When tetragonal HfPtGa₅ (space group P4/mmm) is calculated with DFT (r2SCAN), the unit cell volume is 120.3 Å³ and the number of formula units Z is 1.

When monoclinic ordered In₀.₅Al₀.₅N (space group Cm) is calculated with DFT (r2SCAN), the unit cell volume (24 atoms) is 308.2 Å³.

We ran DFT (r2SCAN) on ilmenite-type TiSnO₃ and found that its unit cell volume (hexagonal axes) is 482.7 Å³ and its number of formula units Z is 6.

We ran DFT (PBEsol) on tetragonal ordered Mg₀.₆Hg₀.₄Se (space group I4̄m2) and found that its unit cell volume is 544.1 Å³ and its number of atoms in the cell is 20.

When orthorhombic MgIn₂O₄ (space group Cmce) is calculated with DFT (r2SCAN), the unit cell volume is 342.5 Å³ and the number of formula units Z is 4.

When tetragonal CaH₂ (space group P4₂/mnm) is calculated with DFT (r2SCAN), the unit cell volume is 94.35 Å³ and the number of atoms in the cell is 6.

We ran WC on AlGa3S6 (space group P1) and found that its unit cell volume is 214.5 Å³, its number of atoms in the cell is 10 and its volume per atom is 21.45 Å³.

We ran MACE-MPA-0 (machine-learned potential) on cubic ZrS₂ (space group Fd3̄m) and found that its unit cell volume is 1164 Å³ and its number of formula units Z is 16.

When trigonal Ta₁₀Al₆B (space group P3̄1m) is calculated with DFT (r2SCAN), the unit cell volume is 276.9 Å³ and the number of atoms in the cell is 17.

When tetragonal Pb₂TiTaO₆ (space group P4/mmm) is calculated with DFT (PBE), the unit cell volume is 131.7 Å³ and the number of atoms in the cell is 10.

When monoclinic ordered ZnS₀.₇₅Te₀.₂₅ (space group Cm) is calculated with DFT (r2SCAN), the unit cell volume (16 atoms) is 347.0 Å³.

When trigonal Ba₂AgAu (space group P3m1) is calculated with DFT (PBEsol), the unit cell volume (Z = 1) is 164.4 Å³.

We ran DFT (r2SCAN) on matlockite-type BaClF and found that its unit cell volume is 140.5 Å³ and its number of formula units Z is 2.

When AgFeV2O7 (space group P-1) is calculated with DFT (r2SCAN), the unit cell volume (Z = 2) is 282.0 Å³.

We ran DFT (PBEsol) on cubic CsRbPdBr₆ (space group F4̄3m) and found that its unit cell volume (Z = 4) is 1141 Å³ and its volume per atom is 31.70 Å³.

We ran mBEEF on tetragonal Sc₂NiPtCu₂Sn₂ (space group P4̄m2) and found that its unit cell volume is 129.0 Å³ and its number of formula units Z is 1.

We ran r2SCAN+rVV10 on tetragonal Ba₂CaWO₆ (space group I4/m) and found that its unit cell volume is 293.2 Å³ and its number of atoms in the cell is 20.

We ran r2SCAN+D3(BJ) on trigonal TaNbSe₂Te₂ (space group P3m1) and found that its unit cell volume is 148.4 Å³ and its number of formula units Z is 1.

When tetragonal RbBF₄ (space group I4̄) is calculated with DFT (r2SCAN), the unit cell volume is 177.4 Å³, the number of formula units Z is 2 and the volume per atom is 14.78 Å³.

When tetragonal Ti₂Fe₂RhPdAl₂ (space group P4̄m2) is calculated with DFT (PBEsol), the unit cell volume is 105.1 Å³ and the number of formula units Z is 1.

When TiNiSi2 (space group Pmn21) is calculated with DFT (PBE), the unit cell volume is 104.9 Å³ and the number of formula units Z is 2.

When tetragonal MoRh₂Al (space group P4/mmm) is calculated with DFT (PBEsol), the unit cell volume is 54.82 Å³ and the number of atoms in the cell is 4.

When tetragonal Ti₂NbSn (space group P4₂/mmc) is calculated with PET-OMat-S (machine-learned potential), the unit cell volume is 147.1 Å³ and the number of atoms in the cell is 8.

When orthorhombic C₇H₇BF₃KO (space group Pca2₁) is calculated with r2SCAN+rVV10, the unit cell volume (80 atoms) is 867.2 Å³ and the volume per atom is 10.84 Å³.